Simulation summary

## Ba3Rh2In (space group P21/c, No. 14)
r²SCAN results
distance between the nearest rhodium and indium atoms: 2.67 Å
distance between the nearest barium and rhodium atoms: 2.78 Å

## CaLa2Ta2N6 (space group I4/mmm, No. 139), electron transport
r2SCAN + SOC results
remark: The undoped crystal's own electrons and holes change the coefficient by 10 μV/K or more up to 10¹⁹ per cm³ at 600 K and up to 10¹⁹ at 900 K, and the second set's often at heavier doping and lower temperature too. Those values hang on the gap, and on giving electrons and holes the same relaxation time. r2SCAN usually makes a gap too narrow. HSE06 gives these bands a gap of 0.78 eV
Seebeck coefficient at 900 K and a carrier concentration of 1e+18 cm⁻³: -149 μV/K
Seebeck coefficient at 900 K and a carrier concentration of 1e+19 cm⁻³: -189 μV/K
Seebeck coefficient at 900 K and a carrier concentration of 1e+20 cm⁻³: -191 μV/K
Seebeck coefficient at 900 K and a carrier concentration of 1e+21 cm⁻³: -73 μV/K

## Zr-Ca-Ti-P metallic glass (28 at.% Ca, 16 at.% Ti and 5 at.% P, balance Zr)
r²SCAN results
remark: a learned potential made the glass; the alloy has partly unmixed; this method failed its lab check
total thermal conductivity (T = 100 K): 1.57 W/m-K
total thermal conductivity (T = 150 K): 2.22 W/m-K
total thermal conductivity (T = 200 K): 2.84 W/m-K
total thermal conductivity (T = 250 K): 3.46 W/m-K
total thermal conductivity (T = 400 K): 5.30 W/m-K
total thermal conductivity (T = 500 K): 6.53 W/m-K

## rocksalt uranium monoantimonide (001) surface, 9.1 Å thick film
TM results
density of states N(E) averaged over approximately EF ± 0.2 eV: 1.857 states/eV per atom
spin polarization ratio near the Fermi energy: 78.87 %
highest spin magnetic moment among all atomic sites: 2.488 Bohr magnetons

## ordered Hf0.25Ti0.75C (space group Pm-3m, No. 221)
r²SCAN results
abs. cross section per particle volume (small sphere in water, 400–700 nm): 13 μm²/μm³
abs. cross section per particle volume (small sphere in water, 700–1350 nm): 5.9 μm²/μm³

## Y2CuAuSi2 (space group P-6m2, No. 187)
r²SCAN results
remark: metallic, and in good metals electrons carry most of the heat
Pugh ratio (K/G): 1.96
speed of sound (longitudinal): 5.02 km s⁻¹
transverse acoustic velocity: 2.76 km s⁻¹
average speed of sound: 3.08 km s⁻¹
θD: 339 K
theoretical minimum κL: 0.80 W/m-K

## Cr2(SO4)3 (chromium(III) sulphate) (space group R-3, No. 148)
AM05 results
Cr spin moment: 2.35 Bohr magnetons

## BaLa2MnS5 (101) surface (space group I4/mcm, No. 140), terminated by La over S, from the bulk band edges
r²SCAN results
surface ionisation energy: 4.1 eV